Within r2SCAN, Na2HgSiO4 (I-42m, No. 121) is found to have a magnetic moment per atom of 0.00 μ_B/atom.